With r2SCAN, we obtain for Lu(SeO3)F (P21/c) an elastic constant (C46) of -2.6 GPa.
Calculations on Cl8 H2 Tl1 Zr1 (C2/m) with r2SCAN+rVV10 yield a calculated band gap with spin-orbit coupling of 0.00 eV.
With r2SCAN, we obtain for Cr2 N1 Pt1 (Pmmn) a magnetic moment of 0.00 μB/atom.
With r2SCAN, we obtain for Cu1 Ge3 Ir4 Y2 (P4̄m2) (remark: metallic, and in good metals electrons carry most of the heat) a bulk over shear modulus of 3.82, a longitudinal sound speed of 4.49 km/s, a transverse sound speed of 1.98 km/s, a mean sound speed of 2.23 km/s, a Debye temperature of 256 K and a minimum lattice thermal conductivity of 0.70 W/(m K).
Calculations on barium indate (Pmm2) with r2SCAN yield a mean phonon frequency (Ba) of 108 cm-1, a mean phonon frequency (In) of 164 cm-1 and a mean phonon frequency (O) of 337 cm-1.
With r2SCAN with HSE06 band edges, we obtain for Mg on Y's site in orthorhombic Y2TiO5 (Pnma) (site 4c at 0.12 0.25 0.22, in the growth that favours it most) a formation energy with Fermi level at valence band top (charge 0) of 2.33 eV and a formation energy with Fermi level at valence band top (charge -1) of 3.58 eV.
Calculations on ZnLaSn (I4/mmm) with HSE06 (remark: doubtful: the average over energy may be far from the value at the Fermi level itself, and can even change the other way) yield a density of states within about 0.2 eV of the Fermi level of 0.341 states/eV per atom.
With r2SCAN, we obtain for B2 Co1 W2 (Immm) a mean linear thermal expansion at 300 K in the full quasi-harmonic approximation by r2SCAN of 5.7 10⁻⁶/K and a share of the positive part of the expansion at 300 K that modes with a negative Grüneisen parameter cancel, by r2SCAN of 0.00 %.
With LDA, we obtain for Al2 In3 P2 Sb3 (R3m) a lowest optical phonon at the zone centre (negative if imaginary) of 28.22 cm⁻¹.
Calculations on electrons in PdSnS (Pca21) with HSE06 + SOC yield a highest power factor over relaxation time (300 K) of 9.9 ×10¹⁰ W/(m K² s), a highest power factor over relaxation time (600 K) of 32 ×10¹⁰ W/(m K² s) and a highest power factor over relaxation time (900 K) of 56 ×10¹⁰ W/(m K² s).
With r2SCAN + SOC, we obtain for free carriers (electrons) in Ga1 In1 O5 Zn2 (P6₃/mmc) a Seebeck coefficient at 300 K (doping 1e+18 per cm³) of -300 μV/K and a Seebeck coefficient at 300 K (doping 1e+19 per cm³) of -124 μV/K.
With LDA, we obtain for β-beryllia (uniaxial strain ε = +4.5% along [100]) a lowest optical phonon at the zone centre (negative if imaginary) of 197.4 cm⁻¹, a mean electronic relative permittivity of 3.026 and a long-wavelength refractive index (mean over directions) of 1.740. In the lab, unstrained BeO (P63mc) shows an electronic permittivity of 2.95 (square of refractive index). In the lab, unstrained BeO (bromellite (wurtzite type), P63mc) shows a refractive index of 1.719 (at 589 nm).
With r2SCAN, we obtain for Hg2 In3 Ni1 Y3 (P6̄2m) a permittivity at 633 nm (ε1) of -2.3 and a permittivity at 633 nm (ε2) of 15.
Calculations on Al3 Hf1 Ni4 (R3̄m) with r2SCAN yield a bulk modulus of 171 GPa.
Calculations on As1 P2 S3 Sc6 (C2/m) with r2SCAN yield a states at the Fermi level of 0.36 per eV per atom.
With r2SCAN+rVV10 shifted to the HSE06 gap, we obtain for Mg1 Rb1 Te3 Tm1 (Cmcm) a refractive index at long wavelengths of 2.43, an electronic permittivity of 5.92, a refractive index at 589 nm of 2.66, a birefringence at long wavelengths of 0.131, a birefringence at 589 nm of 0.244 and an onset of direct absorption at 1 per μm of 2.54 eV.